{"formula": "tetragonal Zn2SiS4", "sg": "I-42m, No. 121", "xc": "r2SCANh", "net spin moment [Bohr magnetons per atom]": 0.00}
{"formula": "orthorhombic BaPbPdF6", "sg": "Aea2, No. 41", "xc": "r2SCAN meta-GGA", "calculated VBM–CBM gap [eV]": 2.11}